DFT results

At the r²SCAN level, V5Ni2Rh in P-4m2 shows an elastic shear modulus of 105 GPa and a Young's modulus of 273 GPa.

At the r²SCAN level, wurtzite-derived Mg2SbN3 in Cmc21 shows an elastic shear modulus of 65 GPa and a Young's modulus of 165 GPa.

At the r²SCAN level, tetragonal NbRbO3 in P4mm shows an elastic shear modulus of 32.4 GPa, a Young's modulus of 82.8 GPa, a Poisson's ratio σ of 0.28, a crystal density of 4.64 g/cm^3, an inverse volume compressibility of 35.3 GPa and a universal anisotropy index (5G_V/GR + KV/KR − 6) of 4.5.

At the r²SCAN level, rhombohedral Mg9Y2La in R-3m shows an elastic shear modulus of 25.7 GPa, a Young's modulus of 64.1 GPa, a Poisson's ratio σ of 0.25, a crystal density of 2.83 g/cm^3, an inverse volume compressibility of 42.0 GPa and a universal anisotropy index (5G_V/GR + KV/KR − 6) of 0.08.

At the r²SCAN level, Y4GaAl12 in Im-3m shows an elastic shear modulus of 26.7 GPa, a Young's modulus of 71.4 GPa, a Poisson's ratio σ of 0.34, a crystal density of 3.76 g/cm^3, an inverse volume compressibility of 73.6 GPa and a universal anisotropy index (5G_V/GR + KV/KR − 6) of 1.7.

At the r²SCAN level, tetragonal RuBa2N2 in I4/mmm shows an elastic shear modulus of 25.8 GPa, a Young's modulus of 67.9 GPa, a Poisson's ratio σ of 0.32, a crystal density of 5.91 g/cm^3, an inverse volume compressibility of 61.1 GPa and a universal anisotropy index (5G_V/GR + KV/KR − 6) of 0.67.

At the r2SCAN+U+rVV10 level, tetragonal V6Mg4Ca5O24 in I4122 shows an elastic shear modulus of 57 GPa and a Young's modulus of 144 GPa.

At the r²SCAN level, La3MgIr in P-1 shows an elastic shear modulus of 10.1 GPa, a Young's modulus of 26.9 GPa, a Poisson's ratio σ of 0.33, a crystal density of 6.72 g/cm^3, an inverse volume compressibility of 18.3 GPa and a universal anisotropy index (5G_V/GR + KV/KR − 6) of 6.1.